r2SCAN run on Zn2AuAg2Cu2 (C2/m) finished: hull distance = 62 meV/atom, cohesive energy (E_coh) = 2.89 eV atom⁻¹, DOS(EF) = 0.24 per eV per atom, unrenormalized Sommerfeld coefficient γ0 = 3.92 mJ/(mol K²), theoretical density = 10.84 g/cc, formation energy with SOC = -0.053 eV atom⁻¹
r2SCAN run on GaCoHf4 (P4/mcc) finished: hull distance = 51 meV/atom, cohesive energy (E_coh) = 5.82 eV atom⁻¹, DOS(EF) = 1.17 per eV per atom, unrenormalized Sommerfeld coefficient γ0 = 16.56 mJ/(mol K²), theoretical density = 12.4 g/cc, formation energy with SOC = -0.327 eV atom⁻¹
r2SCAN run on Zr5C3As2 (R-3m) finished: hull distance = 16 meV/atom, cohesive energy (E_coh) = 6.82 eV atom⁻¹, DOS(EF) = 0.39 per eV per atom, unrenormalized Sommerfeld coefficient γ0 = 9.3 mJ/(mol K²), theoretical density = 6.76 g/cc
r2SCAN+U run on Ni3TlRb2F12 (R-3m) finished: hull distance = 21 meV/atom, DOS(EF) = 0.02 per eV per atom, unrenormalized Sommerfeld coefficient γ0 = 0.9 mJ/(mol K²), theoretical density = 4.69 g/cc, formation energy with SOC = -2.344 eV atom⁻¹
r2SCAN run on Ga3Cu2Sr2 (C2/m) finished: hull distance = 87 meV/atom, cohesive energy (E_coh) = 3.17 eV atom⁻¹, DOS(EF) = 0.36 per eV per atom, unrenormalized Sommerfeld coefficient γ0 = 5.95 mJ/(mol K²), theoretical density = 5.22 g/cc
r2SCAN run on SnAu2Ca2 (P4/mbm) finished: hull distance = 46 meV/atom, cohesive energy (E_coh) = 3.64 eV atom⁻¹, DOS(EF) = 0.35 per eV per atom, unrenormalized Sommerfeld coefficient γ0 = 4.15 mJ/(mol K²), theoretical density = 8.14 g/cc, formation energy with SOC = -0.785 eV atom⁻¹
r2SCAN run on IrCoYSi2 (I-4m2) finished: hull distance = 0.0 meV/atom, cohesive energy (E_coh) = 6.03 eV atom⁻¹, DOS(EF) = 0.37 per eV per atom, unrenormalized Sommerfeld coefficient γ0 = 4.35 mJ/(mol K²), theoretical density = 8.49 g/cc, formation energy with SOC = -0.964 eV atom⁻¹
r2SCAN run on SnCo13La6 (I4/mcm) finished: hull distance = 11 meV/atom, cohesive energy (E_coh) = 4.55 eV atom⁻¹, DOS(EF) = 0.62 per eV per atom, unrenormalized Sommerfeld coefficient γ0 = 29.2 mJ/(mol K²), theoretical density = 7.49 g/cc, formation energy with SOC = -0.135 eV atom⁻¹
r2SCAN run on InCe3Na4S8 (R-3m) finished: hull distance = 35 meV/atom, cohesive energy (E_coh) = 4.45 eV atom⁻¹, DOS(EF) = 0.32 per eV per atom, unrenormalized Sommerfeld coefficient γ0 = 12.0 mJ/(mol K²), theoretical density = 3.83 g/cc
r2SCAN run on CrSc6Te2 (P-62m) finished: hull distance = 7 meV/atom, cohesive energy (E_coh) = 4.19 eV atom⁻¹, DOS(EF) = 0.64 per eV per atom, unrenormalized Sommerfeld coefficient γ0 = 13.59 mJ/(mol K²), theoretical density = 4.70 g/cc, formation energy with SOC = -0.608 eV atom⁻¹
r2SCAN+U+rVV10 run on Cs2VI5Cl (Cm) finished: hull distance = 74 meV/atom, DOS(EF) = 0.31 per eV per atom, unrenormalized Sommerfeld coefficient γ0 = 6.57 mJ/(mol K²), theoretical density = 4.66 g/cc, formation energy with SOC = -1.165 eV atom⁻¹
r2SCAN run on Pd3MnSr2Sb4 (P-4m2) finished: hull distance = 4 meV/atom, cohesive energy (E_coh) = 3.72 eV atom⁻¹, DOS(EF) = 0.31 per eV per atom, unrenormalized Sommerfeld coefficient γ0 = 7.4 mJ/(mol K²), theoretical density = 7.24 g/cc, formation energy with SOC = -0.785 eV atom⁻¹